Computed values

* β-cristobalite silicon(IV) oxide [I-42d, tetragonal]: HSE06+BSE exciton binding energy (lowest direct state) 1.313 eV, refractive index at λ = 589 nm from the Bethe–Salpeter equation 1.535 [experimental value: SiO2 (quartz, P3121): refractive index 1.544 (at 589 nm, birefringent); SiO2 (α-quartz, P3121): exciton binding energy 0.6 eV (single crystal, approximate, absorption edge minus first exciton peak)]
* Z phase (NbCrN), (101)-oriented surface, 11.1 Å thick: MACE-MPA-0 (machine-learned potential) surface formation energy 2.66 J m-2
* MnFeCo [Cmcm, orthorhombic]: DFT-r2SCAN largest local moment 3.42 μ_B, J_s 2.53 T, magnitude of the spin polarisation P at the Fermi energy 58 %, min(E_non-FM) − E_FM 24 meV per magnetic atom
* Ga2GeSe4 [Cccm, orthorhombic]: DFT-r2SCAN electric field gradient V_zz at Ga -2.41 ×10²¹ V/m², quadrupole asymmetry parameter for gallium 0.73, abs(C_Q) for Ga 9.97 MHz, highest ν_NQR(Ga) 5.41 MHz, electric field gradient V_zz at Ge -1.97 ×10²¹ V/m², quadrupole asymmetry parameter for germanium 0.65
* SrCu7O12 [Im-3, cubic], Ni_Cu (4-fold site), 1/14 substitution: DFT-PBEsol ΔE_sub -0.49 eV
* SnRuTe(100) slab [P2_1/c, monoclinic], terminated by Sn over Ru: DFT-r2SCAN work function Φ 4.27 eV
* RaMnS3 [P6_3/mmc, hexagonal]: DFT-r2SCAN E above hull 0.0 meV atom⁻¹, cohesive energy (E_coh) 4.17 eV per atom, theoretical density 5.38 g/cm^3, heat of formation with spin-orbit effects included -1.459 eV per atom
* YMgIn [P-62m, hexagonal]: HSE06+SOC undoped Seebeck coefficient at 300 K -9 uV/K, undoped Seebeck coefficient at 600 K -19 uV/K, undoped Seebeck coefficient at 900 K -23 uV/K